Calculated properties

Calculations on monoclinic lithium fluorosulfonate (space group C2/m, No. 12) (-1.5% biaxial strain in the (001) plane) with HSE06+D3(BJ) yield a lowest Γ-point phonon frequency excluding acoustic modes (imaginary reported as negative) of -26.95 1/cm.
With SevenNet-0 (machine-learned potential), we obtain for Zr4InN2S (space group P-6m2) a lowest Γ-point phonon frequency excluding acoustic modes (imaginary reported as negative) of 55.92 1/cm.
Calculations on monoclinic In3AlSb2As2 (space group C2, No. 5) (at 1 GPa) with SevenNet-l3i5 (machine-learned potential) yield a lowest Γ-point phonon frequency excluding acoustic modes (imaginary reported as negative) of 45.52 1/cm.
With GGA-PBEsol, we obtain for tetragonal barium gold nickel arsenide BaAuNiAs2 (space group I-4m2, No. 119) a lowest Γ-point phonon frequency excluding acoustic modes (imaginary reported as negative) of -35.60 1/cm.
With GGA-PBEsol, we obtain for trigonal potassium silver titanium fluoride KAgTiF6 (space group P312, No. 149) (on the lattice of KAgZrF6) a lowest Γ-point phonon frequency excluding acoustic modes (imaginary reported as negative) of 35.96 1/cm, a relative permittivity εr (electronic contribution, averaged over directions) of 2.245, a polarization-averaged long-wavelength refractive index of 1.498 and a refractive index difference ne − no of -0.128.
Calculations on tetragonal hafnium platinum germanide HfPtGe2 (space group P4/nmm, No. 129) with PET-OMat-S (machine-learned potential) yield a lowest Γ-point phonon frequency excluding acoustic modes (imaginary reported as negative) of 51.37 1/cm.
With SevenNet-0 (machine-learned potential), we obtain for tetragonal hafnium vanadium carbide Hf2V2C3 (space group I4/mmm, No. 139) a lowest Γ-point phonon frequency excluding acoustic modes (imaginary reported as negative) of 123.7 1/cm.
With HSE, we obtain for tetragonal intermetallic AgCuAl2 (space group I-4m2, No. 119) a lowest Γ-point phonon frequency excluding acoustic modes (imaginary reported as negative) of 109.7 1/cm.
Calculations on trigonal SrNiSeO6 (space group P312, No. 149) (on the lattice of SrNiTeO6) with r²SCAN yield a lowest Γ-point phonon frequency excluding acoustic modes (imaginary reported as negative) of 111.3 1/cm, a relative permittivity εr (electronic contribution, averaged over directions) of 5.310 and a polarization-averaged long-wavelength refractive index of 2.304.
Calculations on hexagonal Sc2AsTe (space group P6_3/mmc, No. 194) (-3% biaxial strain in the (0001) plane, other dimensions held) with r²SCAN yield a lowest Γ-point phonon frequency excluding acoustic modes (imaginary reported as negative) of 87.80 1/cm.
Calculations on K2CuIrH6 (space group P-3m1) with r²SCAN yield a lowest Γ-point phonon frequency excluding acoustic modes (imaginary reported as negative) of -52.28 1/cm.
With HSE12s, we obtain for Cu2ZnSnS4 (space group I-4) (+3% uniaxial strain along [001]) a lowest Γ-point phonon frequency excluding acoustic modes (imaginary reported as negative) of 76.31 1/cm.